Simulation summary

Task: estimate the r²SCAN with HSE06 band edges result for the point defect Mg_Ho in Ho₃TbS₆ [P2₁/m] (2e site at (0.16, 0.25, 0.58), most favorable growth conditions for the defect) (remark: further charges may be stable).
Answer: formation energy in the +1 charge state with the Fermi level at the valence band maximum 0.84 eV and formation energy in the -1 charge state with the Fermi level at the valence band maximum 1.28 eV

Task: estimate the r2SCAN meta-GGA result for BeNaSb [P6₃/mmc].
Answer: rms displacement of Na along c at 298 K 0.145 Å, rms thermal displacement of Na atoms normal to the c axis at 298 K 0.159 Å, rms displacement of Be along c at 298 K 0.143 Å, rms thermal displacement of Be atoms normal to the c axis at 298 K 0.096 Å, rms displacement of Sb along c at 298 K 0.138 Å and rms thermal displacement of Sb atoms normal to the c axis at 298 K 0.083 Å

Q: What does PET-OMat-S (machine-learned potential) give for RhSr₃C₃P₂N [Pm]?
A: The V/N is 21.9 Å^3/atom.

Task: estimate the rev-vdW-DF2 result for LiCaP [P6₃/mmc].
Answer: hole effective mass (harmonic mean over directions) 0.264 m0, Hill shear modulus 44.43 GPa, E_Hill 104.1 GPa, single-crystal elastic constant C11 126.1 GPa and single-crystal elastic constant C12 26.73 GPa